First-principles data

According to DFT (r2SCAN), orthorhombic Ca3Al2As4 (space group Pnnm) has an energy separation ΔE to the next valence band of 0.00 eV.

At the DFT (r2SCAN) level, K3In(IO3)6 (space group P-1) shows an energy separation ΔE to the next valence band of 0.02 eV.

At the r²SCAN+rVV10 level, triclinic C5H8N6O (space group P-1) shows an energy separation ΔE to the next valence band of 0.05 eV.

At the r²SCAN+rVV10 level, monoclinic Ba2Hf3S8 (space group C2/m) shows an energy separation ΔE to the next valence band of 0.04 eV.

According to DFT (r2SCAN), Be2(BO3)(OH) (space group Pbca) has an energy separation ΔE to the next valence band of 0.00 eV.

At the DFT (r2SCAN) level, orthorhombic Ba3UN4 (space group Fmm2) shows an energy separation ΔE to the next valence band of 0.68 eV.

At the DFT (r2SCAN) level, rhombohedral Ga7S10 (space group R32) shows an energy separation ΔE to the next valence band of 0.00 eV.

According to r²SCAN+rVV10, tetragonal LiCuI2 (space group I-42d) has an energy separation ΔE to the next valence band of 0.00 eV.